Simulation summary

DFT-LDA gives NbCo2Si (space group Fm-3m) a unit cell volume of 190.8 Å³ and a number of formula units Z of 4.

PET-OMAD-S (machine-learned potential) predicts that zinc-blende InP (space group F-43m) has a volume of the conventional unit cell of 203.4 Å³, a number of formula units Z of 4 and a volume per atom of 25.42 Å³.